{"formula": "defect chalcopyrite ZnAl2Se4", "xc": "MS1", "unit cell volume [Å³]": 344.7, "number of atoms in the cell": 14}
{"formula": "IrRu3", "sg": "P63/mmc, no. 194", "xc": "AM05", "volume of the conventional unit cell (8 atoms) [Å³]": 106.6}
{"formula": "MoAl12", "sg": "Im-3, no. 204", "xc": "PET-OMAD-S (machine-learned potential)", "cell volume (Z = 2) [Å³]": 427.3, "volume per atom [Å³]": 16.43}
{"formula": "Y7Cu16RhO32", "sg": "C2, no. 5", "xc": "r2SCAN+U", "conventional cell volume [Å³]": 1203, "number of atoms in the cell": 112, "volume per atom [Å³]": 10.74}
{"formula": "rock salt VC", "xc": "r2SCAN", "cell volume V [Å³]": 71.82, "number of formula units Z": 4}
{"formula": "Co5Ni4CuAg2", "sg": "Cm, no. 8", "xc": "PBEsol", "conventional cell volume (Z = 2) [Å³]": 278.0, "volume per atom [Å³]": 11.58}
{"formula": "Pb2ZrSnO6", "sg": "P4/mmm, no. 123", "xc": "SevenNet-0 (machine-learned potential)", "cell volume V (Z = 1) [Å³]": 144.8}
{"formula": "Cs2K2AuCl3", "sg": "P4/mmm, no. 123", "xc": "PBEsol", "unit-cell volume [Å³]": 302.9, "number of formula units Z": 1, "volume per atom [Å³]": 37.86}
{"formula": "Fe5Co2Pt2Ni", "sg": "P2/m, no. 10", "xc": "PBEsol", "unit cell volume [Å³]": 119.6, "number of formula units Z": 1}
{"formula": "Ac3BiS3", "sg": "R3c, no. 161", "xc": "r2SCAN+rVV10", "cell volume (hexagonal axes, Z = 6) [Å³]": 1221, "volume per atom [Å³]": 29.08}
{"formula": "Zr2RhCu3Al2", "sg": "P3m1, no. 156", "xc": "PBEsol", "cell volume V [Å³]": 123.2, "number of atoms in the cell": 8}
{"formula": "IrPb", "sg": "P63/mmc, no. 194", "xc": "AM05", "conventional cell volume (4 atoms) [Å³]": 82.67}
{"formula": "potarite (PdHg)", "sg": "P4/mmm, no. 123", "xc": "PBE", "cell volume (2 atoms) [Å³]": 36.41}
{"formula": "CsInS2", "sg": "R-3m, no. 166", "xc": "vdW-DF2", "volume of the unit cell (hexagonal axes) [Å³]": 363.5, "number of formula units Z": 3}
{"formula": "Rb4HICl2", "sg": "Cmmm, no. 65", "xc": "MACE-MPA-0 (machine-learned potential)", "conventional cell volume [Å³]": 596.8, "number of atoms in the cell": 16}
{"formula": "Zr6PtBiSb", "sg": "P-6, no. 174", "xc": "OFR2", "unit cell volume (9 atoms) [Å³]": 197.6}
{"formula": "SnGeScSb3Te8", "sg": "Pm", "xc": "PBE", "unit cell volume [Å³]": 451.4, "number of formula units Z": 1}
{"formula": "LiCoF4", "sg": "P21/c", "xc": "PBE", "remark": "not the ground state", "unit cell volume (Z = 2) [Å³]": 134.5}
{"formula": "NaCl-type AgI", "xc": "AM05", "volume of the conventional unit cell [Å³]": 219.2, "number of atoms in the cell": 8}
{"formula": "Na4PdPtAs4", "sg": "C2/m", "xc": "PET-OMat-S (machine-learned potential)", "volume of the unit cell (Z = 2) [Å³]": 459.1}
{"formula": "IrGe", "sg": "Pnma", "xc": "revPBE", "unit cell volume [Å³]": 129.7, "number of formula units Z": 4}
{"formula": "ScMg2Si2", "sg": "P4/mmm, no. 123", "xc": "r2SCAN", "unit cell volume [Å³]": 95.10, "number of formula units Z": 1}
{"formula": "Na5ErMo4O16", "sg": "I41/a, no. 88", "xc": "r2SCAN", "unit-cell volume [Å³]": 1452, "number of atoms in the cell": 104}
{"formula": "SrCa2Al", "sg": "P4mm, no. 99", "xc": "r2SCAN+rVV10", "conventional cell volume [Å³]": 145.8, "number of atoms in the cell": 4}
{"formula": "ZrTaNb4N6", "sg": "P-6m2, no. 187", "xc": "r2SCAN+SOC", "unit-cell volume (Z = 1) [Å³]": 130.1}
{"formula": "Mn4Pd4Ge", "sg": "I4/mmm", "xc": "r2SCAN", "remark": "not the ground state", "unit cell volume [Å³]": 269.4, "number of formula units Z": 2, "volume per atom [Å³]": 14.96}
{"formula": "Mg2Cd3SeTe4", "sg": "I4mm, no. 107", "xc": "r2SCAN", "unit cell volume [Å³]": 530.4, "number of formula units Z": 2}
{"formula": "W6PtPd", "sg": "P4/mmm, no. 123", "xc": "r2SCAN", "unit cell volume [Å³]": 123.4, "number of atoms in the cell": 8, "volume per atom [Å³]": 15.42}
{"formula": "ScRuIn", "sg": "I4mm, no. 107", "xc": "r2SCAN", "cell volume [Å³]": 108.5, "number of formula units Z": 2, "volume per atom [Å³]": 18.08}
{"formula": "MgB2S4", "sg": "P42/m, no. 84", "xc": "r2SCAN+rVV10", "conventional cell volume [Å³]": 320.6, "number of atoms in the cell": 14}
{"formula": "Zr5Ru4Al", "sg": "P4/mmm, no. 123", "xc": "r2SCAN", "cell volume V (Z = 1) [Å³]": 177.1}
{"formula": "CaNiF6", "sg": "R-3, no. 148", "xc": "r2SCAN", "unit cell volume (hexagonal axes, 24 atoms) [Å³]": 264.0, "volume per atom [Å³]": 11.00}